Q: What does r2SCAN meta-GGA give for NaLi3Zn4F12 (Im-3)?
A: The unit-cell volume is 430.4 Å³ and the number of atoms in the cell is 40.

Q: What does DFT (PBEsol) give for CoIr7 (Fm-3m)?
A: The cell volume V (Z = 4) is 436.7 Å³.

Task: estimate the r2SCAN meta-GGA result for TiMgN2 (R-3m).
Answer: unit cell volume (hexagonal axes, Z = 3) 117.2 Å³

Q: What does PBE+D3 give for SnZnO2 (P4mm)?
A: The unit-cell volume (Z = 1) is 67.85 Å³.